{"formula": "orthorhombic In₅P₃S₃", "sg": "Pmm2, orthorhombic", "xc": "r2SCAN+rVV10", "Cv (T = 50 K) [J/(mol K)]": 86, "Cv (T = 100 K) [J/(mol K)]": 151, "Cv (T = 200 K) [J/(mol K)]": 223, "Cv (T = 298 K) [J/(mol K)]": 249, "Cv (T = 600 K) [J/(mol K)]": 267, "Cv (T = 1000 K) [J/(mol K)]": 272}
{"formula": "hexagonal ordered ZrSb₀.₅P₀.₅", "sg": "P6₃/mmc, hexagonal", "xc": "r2SCAN", "vibrational entropy S_vib at T = 50 K [J/(mol K)]": 4.4, "vibrational entropy S_vib at T = 100 K [J/(mol K)]": 17.8, "vibrational entropy S_vib at T = 200 K [J/(mol K)]": 42.2, "vibrational entropy S_vib at T = 298 K [J/(mol K)]": 59.6, "vibrational entropy S_vib at T = 600 K [J/(mol K)]": 92.8, "vibrational entropy S_vib at T = 1000 K [J/(mol K)]": 118.0}